Calculated properties

compound; space group; case; functional; remark; result
aluminium selenide; Cc; -; r²SCAN; -; "electron effective mass perpendicular to the ab plane 0.21 m0; effective mass of electrons along the crystallographic b axis 0.29 m0; electron effective mass along [100] 0.29 m0"
NbCo2As3; P-6m2; -; r2SCAN+rVV10; the magnetic order is undecided; "largest atomic magnetic moment 0.34 Bohr magnetons; μ0M 0.00 T; absolute spin polarisation at the Fermi level 0.00 %; energy gain of the FM state over the most stable alternative spin configuration -1 meV per magnetic atom"
B1 Cu2 H2 Li1 O10 P2; P2₁2₁2₁; -; HSE; -; highest Cu on-site moment magnitude within atom-centered spheres 0.78 Bohr magnetons
Al1 Co2 W1; P4/mmm; (110)-oriented surface, 9.6 Å thick; GGA-PBEsol; -; vacuum work function 4.76 eV
MoCr2Si6; C222; at 300 K; r²SCAN; -; "frequency at 50% cumulative lattice thermal conductivity 135 cm^-1; frequency at 90% cumulative lattice thermal conductivity 277 cm^-1"
V2IrC; R3m; -0.5% uniaxial strain along [11-20]; HSE; -; average volume per atom 11.1 Å³ per atom
ordered BeTe₀.₅Se₀.₅; I4̄2d; Ni_Be center; HSE; -; "charge-state transition level (0/-) referenced to the VBM 1.57 eV; charge-state transition level (0/-) under the CBM 1.38 eV"
Au4 Ba2 In1 Sn3; P4̄m2; -; r²SCAN; -; "magnitude of the In quadrupole coupling constant 115 MHz; highest ν_NQR(In) 19.2 MHz"
thortveitite-type manganous pyrophosphate; -; -; r2SCAN+U; -; "density of states effective mass for electrons 0.50 m0; 300 K effective density of conduction-band states NC 8.9e+18 cm⁻³; energy distance to the next-lowest conduction band with the same spin orientation 0.68 eV; hole mass 15 m0; hole density-of-states effective mass 17 m0; effective valence band density of states (300 K) 1.8e+21 cm⁻³"
Cr1 F6 Na1 Pb1; P3̄1c; -; r2SCAN+U; -; "VBM offset between the two spin channels 1.06 eV; opposite-spin conduction band edge above the CBM 0.81 eV"
ThMnSi2; Cmcm; (061) surface; r²SCAN; -; E_surf 1.20 J/m^2
Ce2VO2Se2; C2/m; -; r²SCAN; -; "average net Bader charge per Ce atom 1.96 e; average net Bader charge per V atom 1.36 e; average net Bader charge per O atom -1.34 e; average net Bader charge per Se atom -1.30 e"
Sr2YZrO6; P21/c; -; HSE; -; highest O on-site moment magnitude within atom-centered spheres 0.25 Bohr magnetons
Ag1 Br5 K1 Y1; C2/c; -; r2SCAN+rVV10; -; "electron m* at 13° relative to the a–b plane normal 0.55 m0; effective mass of electrons along the crystallographic b axis 0.86 m0; electron effective mass at 13° from the a axis 1.3 m0"
chalcopyrite copper gallium disulfide; -; Si_Ga center, growth conditions giving the lowest defect formation energy; r2SCAN with HSE06 band edges; further charges may be stable; ΔHf (EF = E_VBM + Eg/2) 0.62 eV
AlSnSe2; I4/mcm; -; r2SCAN+rVV10; -; "G 14.7 GPa; tensile modulus 39.2 GPa; Poisson's ratio 0.34; D_calc 4.84 g/cm^3; bulk modulus 39.9 GPa; universal anisotropy factor AU 3.0"
Au1 F1 Rb2; R3̄m; -; GAM; without LO-TO splitting; top zone-centre optical mode 152 cm^-1
chalcopyrite cadmium tin diphosphide; I4̄2d; V_Cd center; r2SCAN+rVV10 with HSE06 band edges; further charges may be stable; "zero-phonon line for electron capture in charge state +1 0.67 eV; Franck–Condon relaxation energy on electron trapping by the +1 charge state 0.21 eV; ⟨ħω⟩ (e⁻ capture, initial q = +1) 21 meV; lower-bound estimate of the Huang–Rhys parameter S for electron trapping in charge state +1 9.9; classical barrier for electron capture by multiphonon emission at a center of charge +1 0.26 eV; Eem (radiative e⁻ capture, initial charge +1) 0.46 eV"
Cu1 Ga5 O8; F4̄3m; at T = 600 K; r²SCAN; -; "cubic anharmonicity of the forces at classical thermal amplitudes as a percentage of the harmonic term 23; percentage of the inverse lifetime of heat-carrying phonons due to four-phonon collisions 20; wave-like tunneling share of κL in percent 30"
ordered Sn₀.₈₇₅Ge₀.₁₂₅O₂; Immm; (100)-oriented surface, terminated by 4 O, with Sn₇GeO₈ beneath; r²SCAN; -; E_surf 1.29 J/m^2
BaLaAuTe2S; Cmcm; -; r2SCAN + spin-orbit coupling; -; "spin-orbit-induced spin splitting in the valence band 0.00 meV; valence-band spin-splitting strength αv 0.00 eV Å; conduction-electron spin splitting 0.00 meV; CB spin-splitting coefficient α 0.00 eV Å"
Co1 Nb1 Pt6; C2/m; -; r²SCAN; -; "μ0M 0.24 T; spin polarization at the Fermi level 9 %"
ordered SnTe₀.₂Se₀.₈; C2/m; n-type carriers; r2SCAN + spin-orbit coupling; The undoped crystal's own electrons and holes change the coefficient by 10 μV/K or more up to 10¹⁸ per cm³ at 300 K, up to 10¹⁹ at 600 K and up to 10²⁰ at 900 K, and the second set's often at heavier doping and lower temperature too. Those values hang on the gap, and on giving electrons and holes the same relaxation time. r2SCAN usually makes a gap too narrow. HSE06 gives these bands a gap of 0.14 eV; "thermoelectric power at 600 K and a carrier density of 1e+18 cm⁻³ -40 μV K⁻¹; thermoelectric power at 600 K and a carrier density of 1e+19 cm⁻³ -135 μV K⁻¹; thermoelectric power at 600 K and a carrier density of 1e+20 cm⁻³ -171 μV K⁻¹; thermoelectric power at 600 K and a carrier density of 1e+21 cm⁻³ -57 μV K⁻¹"
ordered Rb₁.₅Li₀.₅MnCl₄; P3̄m1; -; r2SCAN+U+rVV10; -; separation of the two highest valence bands in the VBM spin channel 0.01 eV
GdNiBi; F-43m; -; r²SCAN; -; "Néel point 17 K; TMF 23 K; paramagnetic Curie–Weiss temperature -20 K; energy width of the spin-wave spectrum 2.1 meV; speed of the fastest magnons 1.0 km s⁻¹; minimum magnon velocity v_min 0.71 km s⁻¹"
As2 S1 Sc3; Immm; -; Meep, on r2SCAN+rVV10; -; "wire grid polarizer contrast ratio at 365 nm 25.3 dB; transmission of the wire grid at 365 nm 66 %"
As1 Ca1 N1 Ni1; P4/nmm; -; r²SCAN; -; "first-neighbor distance r(As–N) 1.80 Å; first-neighbor distance r(Ni–As) 2.31 Å; first-neighbor distance r(Ca–N) 2.34 Å"
Cd1 Ga1 In1 O4; Cm; neutral V_Cd center, 28-atom host supercell; B1WC; doubtful: the moment doesn't fit the electron count, so bands are partly filled on this k-mesh; "theoretical largest eigenvalue gap in the neighborhood of the Fermi level 0.749 eV; theoretical E_LUMO − E_HOMO 0.000 eV; net spin magnetization integrated over the cell 1.5 Bohr magnetons; max. atomic spin moment ms 0.385 Bohr magnetons"
LaRhAl; Pnma; -; r²SCAN; -; D(EF) 0.60 per eV per atom
Be8 Se9; C2/c; -; r2SCAN+rVV10; -; formation enthalpy -0.84 eV per atom
Co1 Cu1 Hf3 In1 Ir1 Sb2; P3m1; (112̄0)-oriented surface, ISPIN = 1; r²SCAN; -; E_surf 1.88 J/m^2
Mn1 Na6 Ni3 O12 Sb2; P2; -; r2SCAN+U; -; "VBM offset between the two spin channels 1.20 eV; opposite-spin conduction band edge above the CBM 0.01 eV"